formula	theory	net magnetization [μB per atom]
L21 MnCo2As	r2SCAN	1.50